DFT results

According to r²SCAN, ScZr2InC [P4/mmm, no. 123] has an ε_1 at 633 nm of 18 and an optical dielectric constant (imaginary part, 633 nm) of 16. According to HSE, MnFeCrO4 [P4122, no. 91] has a largest magnitude of the magnetisation integrated over one Fe-centred atomic sphere of 4.02 μB, a largest magnitude of the magnetisation integrated over one Mn-centred atomic sphere of 4.02 μB, a largest magnitude of the magnetisation integrated over one Cr-centred atomic sphere of 2.52 μB and a largest magnitude of the magnetisation integrated over one O-centred atomic sphere of 0.16 μB. At the r2SCAN+rVV10 level, C10H12F2O2S [P21] shows an energy separation between the two highest valence bands of 0.00 eV. At the r2SCAN+rVV10 level, KTl2VSe4 [I-42m, no. 121] shows a bulk elastic modulus of 25 GPa. According to r²SCAN, MgIr2Ge [Cmcm] has a PDOS(E_F) of iridium 5d orbitals per eV per atom of Ir of 1.07, a PDOS(E_F) of germanium 4s orbitals per eV per atom of Ge of 0.077 and a PDOS(E_F) of germanium 4p orbitals per eV per atom of Ge of 0.22. At the r2SCAN+rVV10 with HSE06 band edges level, a substitutional Cl impurity at the O site (Cl_O) in zinc metaarsenite (ZnAs2O4) [P21/c, no. 14] (crystallographic site 4e at (0.01, 0.23, 0.81), synthesis conditions most favoring the defect) shows a formation energy at the VBM for charge state +1 of -1.13 eV, a formation energy at the VBM for charge state 0 of 2.02 eV and a formation energy at the VBM for charge state -1 of 5.41 eV. At the r²SCAN level, nickel titanium oxide (NiTiO3) [R32, no. 155] ((0001) biaxial strain, ε = -4.5%) (remark: not the ground state) shows a cell parameter a of 4.778 Å, a c-axis lattice parameter of 28.82 Å, a theoretical density of 5.406 g/cm³, a mean nearest-neighbour distance of 1.927 Å, a minimum distance from O to its nearest neighbors of 1.912 Å and a longest O–neighbour distance in the first coordination sphere of 2.091 Å. In the lab, unstrained NiTiO3 (R-3) shows a density of 5.097 g/cm³. According to MACE-MPA-0 (machine-learned potential), Hf4ZrTi3O4 [Cm, no. 8] ((010) biaxial strain, ε = +1.6%) has an energy relative to the unstrained structure of 6.573 meV per atom and an avg. in-plane stress (+ = tension) of 4.441 GPa. At the r²SCAN level, Ag2HfF6 [P21/c] shows an electron effective mass of 0.59 m_e. According to r2SCAN+rVV10 with HSE06 band edges, a substitutional N impurity at the O site (N_O) in C16H6O8Pb2 [C2/m, no. 12] (8j site at (0.2, 0.19, 0.79), in equilibrium with the host's decomposition products) has a formation energy with the Fermi level at midgap of 2.54 eV. According to r2SCAN+U+rVV10, TlAgFe2Cl8 [R-3, no. 148] has an electron effective mass in the ab plane of 13 m_e and an electron effective mass along c of 49 m_e. According to HSE, Al on Zr's site next to Mg on Hf's site in HfZrO4 [Pc] (an ordered alloy) (remark: Al_Zr–Mg_Hf can rearrange into a lower defect) has a net magnetic moment of the defect with charge -3 of 0 μB. At the r²SCAN level, LaPd2Zn3 [P6/mmm, no. 191] (remark: metallic, and in good metals electrons carry most of the heat) shows a B/G of 3.11, a compressional wave velocity of 4.22 km/s, a shear wave velocity of 2.00 km/s, an average speed of sound of 2.25 km/s, a θ_Debye of 255 K and a theoretical minimum κ_L of 0.66 W/mK. According to r²SCAN, Ca3Ni8Au [R3m, no. 160] has an atomic volume of 14.4 A^3/atom. At the r2SCAN+rVV10 level, KMgIrCl6 [P-31c] (at 300 K) shows a frequency at which the normalised accumulated lattice thermal conductivity reaches 50% of 34 1/cm and a frequency at which the normalised accumulated lattice thermal conductivity reaches 90% of 91 1/cm. According to r²SCAN, Ta5Zn [P4/mmm, no. 123] has a DOS(E_F) (with SOC) of 0.91 per eV per atom and a spin-orbit-corrected cohesive energy E_coh of 6.51 eV per atom. At the r2SCAN+rVV10 level, AcPaHfS6 [P-31c] shows a first-neighbor distance r(Hf–S) of 2.54 Å, a first-neighbor distance r(Pa–S) of 2.63 Å and a first-neighbor distance r(Ac–S) of 2.99 Å. At the r²SCAN level, NaPtAtO6 [P312, no. 149] shows an electron effective mass of 1.40 m_e. According to r2SCAN+rVV10 and r2SCAN, Bi2ZnF12 [P-1, no. 2] has a Fröhlich coupling constant α for electrons of 3.89, a polaron binding energy E_pol (electron) of 150 meV, a polaronic electron mass of 1.9 m_e and an averaged LO-phonon energy E_LO of 37 meV. According to r²SCAN, ZrFe4Sn [F-43m] has a lightness (L*) of 81, a CIE a* of 1, a colour coordinate b* of 6 and a C* of 6. At the r²SCAN level, scandium niobate (ScNbO4) [I41/a, no. 88] shows a Fröhlich coupling constant α for electrons of 4.55, a polaron binding energy E_pol (electron) of 344 meV, a hole–LO-phonon Fröhlich coupling α_h of 3.56, an E_b (hole polaron) of 264 meV, a polaron effective mass m_p* (holes) of 5.0 m_e and an averaged LO-phonon energy E_LO of 70 meV. At the HSE level, neutral antisite Ir on the Ga sublattice (Ir_Ga) (site 1 of 2) in Ir4Ga3Al [P4/mmm, no. 123] (relative to the pure elements, supercell of 32 atoms) (remark: doubtful: it includes the strain energy of another functional's geometry) shows a formation energy of 2.11 eV. According to r2SCAN+U, BaNi2Sn2O7 [I4/mmm] (at 300 K) has a lattice thermal conductivity κ_L of an individual 100 nm crystallite along the a axis of 5.4 W/mK, an intragrain lattice thermal conductivity along b for a grain size of 100 nm of 5.4 W/mK and a lattice thermal conductivity along the c axis within a single 100 nm grain of 2.9 W/mK. According to HSE, MgScAlTe4 [I-4, no. 82] has an atomic volume of 34.8 A^3/atom. According to r²SCAN, ScRhCuIn [F-43m, no. 216] has a wavelength of the reflectance dip of 520 nm and a reflectivity at the bottom of the spectral dip of 37 %. At the GGA-PBEsol level, a L10 PtZn(100) slab shows a γ_surf of 1.95 J m-2. At the r²SCAN level, Si→B substitution at the TiC(111)∥4H-SiC(000-1) interface (3.05 x 10^14 cm^-2) (remark: a lone dopant may differ; an idealized interface; this method failed its lab check on Si and Ge) shows a substitutional site energy on the Si site in the interior of 4H-SiC, relative to the main interface site of 1.61 eV, a substitutional impurity energy on the Si site in the sixth atomic layer of 4H-SiC, relative to the main interface site of 1.16 eV, a substitutional site energy on the Si site in the fourth atomic layer of 4H-SiC, relative to the main interface site of 0.60 eV and a layer-resolved impurity site energy, silicon site, atomic layer 2 of SiC (4H polytype), vs. main interface site of 0.00 eV. According to TM, PtPdSi [F-43m, no. 216] has an atomic volume of 15.2 A^3/atom. At the r2SCAN+rVV10 level, La6AsP5 [C2/m, no. 12] shows an avg. Bader charge (La) of 1.71 e, an avg. Bader charge (As) of -1.65 e and an avg. Bader charge (P) of -1.72 e. According to r2SCAN with HSE06 band edges, a substitutional Cl impurity at the O site (Cl_O) in NASICON-type BaZr4(PO4)6 (Wyckoff site 18f, x = 0.07, y = 0.22, z = 0.7, optimal growth conditions for forming this defect) has a formation energy at the VBM for charge state +1 of -2.17 eV, a formation energy at the VBM for charge state 0 of 2.30 eV and a formation energy at the VBM for charge state -1 of 6.16 eV. At the HISS level, NbPd2Cu [P4/mmm, no. 123] (remark: doubtful: it relaxed to a cell whose proportions differ from the given one's by over 8%) shows a bulk elastic modulus of 161 GPa. According to r²SCAN, Al6Ge5 [R-3c, no. 167] has an electron effective mass in the ab plane of 0.25 m_e and an electron effective mass along c of 0.30 m_e.